Calculated properties

Cu2ReMoO6 (space group R-3) | MACE-MPA-0 (machine-learned potential) | cell volume (hexagonal axes): 336.5 Å³ | number of atoms in the cell: 30 | volume per atom: 11.22 Å³
tiemannite (mercuric selenide) | DFT (PBEsol) | unit-cell volume (8 atoms): 232.2 Å³ | volume per atom: 29.02 Å³
BaBi2Sc2O7 (space group R32, #155) | DFT (PBEsol) | cell volume (hexagonal axes): 719.2 Å³ | number of formula units Z: 3
C3H7MnNO6 (space group Pna21, #33) | r²SCAN+U+rVV10 | volume of the unit cell: 668.9 Å³ | number of formula units Z: 4 | volume per atom: 9.290 Å³
Cu3TaS2Te2 (space group Cmm2, #35) | PET-MAD-S 1.6 (machine-learned potential) | cell volume: 376.8 Å³ | number of atoms in the cell: 16 | volume per atom: 23.55 Å³
CsUAuSe3 (space group Cmcm, #63) | MACE-MPA-0 (machine-learned potential) | unit cell volume (24 atoms): 750.9 Å³
Mg5LaAg4 (space group P4/mmm, #123) | PET-MAD-S 1.6 (machine-learned potential) | conventional cell volume: 201.6 Å³ | number of formula units Z: 1 | volume per atom: 20.16 Å³
Ti4TaCo5 (space group P4/mmm, #123) | DFT (r2SCAN) | unit cell volume: 135.8 Å³ | number of formula units Z: 1 | volume per atom: 13.58 Å³
Gd3HfO (space group P-4m2, #115) | MACE-MPA-0 (machine-learned potential) | volume of the conventional unit cell: 115.7 Å³ | number of formula units Z: 1 | volume per atom: 23.14 Å³
NbRuGe2 (space group I-4m2, #119) | DFT (PBEsol) | unit cell volume (8 atoms): 121.5 Å³
Rb4UNp3S8 (space group R-3m, #166) | r²SCAN+rVV10 | volume of the unit cell (hexagonal axes): 1368 Å³ | number of formula units Z: 3
In2BP3O12 (space group P63/m) | vdW-DF-cx | volume of the unit cell (36 atoms): 452.9 Å³
CoAsO4 (space group Cmmm, #65) | DFT (r2SCAN) | unit-cell volume (12 atoms): 106.4 Å³
Ga3Al4As6Sb (space group Imm2) | GFN1-xTB (tight binding) | volume of the conventional unit cell (Z = 2): 651.4 Å³
NiRu3 (space group Fm-3m, #225) | DFT (r2SCAN) | cell volume V (16 atoms): 212.2 Å³
Ag2CuSbSe4 (space group I-42m, #121) | r²SCAN+rVV10 | volume of the conventional unit cell (Z = 2): 405.1 Å³